DFT results

At the r2SCAN level, PtGa [P213] shows a cell volume V (Z = 4) of 119.2 Å³ and a volume per atom of 14.90 Å³. At the GFN1-xTB (tight binding) level, Al3GaP4 [P-43m] shows a volume of the conventional unit cell of 173.3 Å³ and a number of atoms in the cell of 8. According to rVV10, C6H6I2N2O [P-1] has a unit cell volume (34 atoms) of 446.1 Å³. At the MACE-MPA-0 (machine-learned potential) level, AgI [F-43m] shows a cell volume of 292.4 Å³, a number of atoms in the cell of 8 and a volume per atom of 36.55 Å³.